Simulation summary

1. BaIn2Sb (space group P4mm), Sn_In center, 1 out of 16: vdW-DF density of states within about 0.4 eV of the Fermi level 0.331 states/eV per atom
2. InGeBi (space group Cm): GGA-PBEsol volume 26 Å³ per atom